Task: estimate the r2SCAN+rVV10 result for Bi2Pb3Se4Te2 (space group R-3m).
Answer: Pugh ratio (K/G) 1.69, longitudinal sound velocity 2.92 km/s, v_t 1.68 km/s, average sound velocity 1.87 km/s, Debye temperature θ_D 177 K and minimum lattice thermal conductivity 0.36 W m-1 K-1

Q: What does r2SCAN give for K2CdGeTe4 (space group I-42m)?
A: The band gap E_g neglecting spin-orbit coupling (r2SCAN) is 0.73 eV.

Q: What does r2SCAN give for Fe7Pt6 (space group R-3m)?
A: The net magnetization is 1.47 T and the electron spin polarisation at ε_F is -53 %.

Q: What does PBEsol give for K2O4RbRe (space group I-4) (biaxial ε_∥ = -1.6%, (001) plane)?
A: The lowest optical-branch frequency at the BZ center (negative for an imaginary mode) is 67.87 cm⁻¹.

Q: What does r2SCAN give for SrMg2P2O8 (space group P-3)?
A: The E_f is -2.9 eV/atom.

Q: What does r2SCAN+rVV10 give for GaI6Na2Tl3 (space group C2/m)?
A: The atomic volume is 38 Å3/atom.

Task: estimate the r2SCAN+rVV10 result for Li3Y3NpTe8 (space group R-3m).
Answer: convex hull distance ΔE_hull 39 meV atom⁻¹, cohesive energy of the solid 4.28 eV/atom, theoretical density 5.64 g/cm3 and formation enthalpy with spin-orbit coupling -1.419 eV/atom

Task: estimate the HSE06 result for Al4As5P3Sr6 (space group P1).
Answer: calculated bandgap energy 1.9 eV